Calculated properties

Hf2Pd2InSb in I-42d, (001) surface, ending in Hf2InSb over 2 Pd, from the bulk band edges | r²SCAN | surface ionization energy: 4.3 eV
tolovkite (IrSbS), (110) slab, S termination above Ir, from the bulk band edges | r²SCAN | surface ionization energy: 5.4 eV